Calculated properties

Within DFT (r2SCAN), monoclinic Na<sub>3</sub>H(OH)<sub>2</sub> [Cm] is found to have a magnetic moment per atom of 0.00 μ_B/atom.
tetragonal ordered BeTe<sub>0.5</sub>S<sub>0.5</sub> [P-4m2] was studied in PET-OMAD-S (machine-learned potential), where its average volume per atom equals 17.9 Å³/atom.